{"formula": "K2SnCl6", "sg": "P21/c", "xc": "PET-OMAD-S (machine-learned potential)", "volume of the unit cell (18 atoms) [Å³]": 508.3}
{"formula": "CaAuCsTe2", "sg": "Cmme, orthorhombic", "xc": "GGA-PBEsol", "volume of the unit cell [Å³]": 759.3, "number of formula units Z": 4}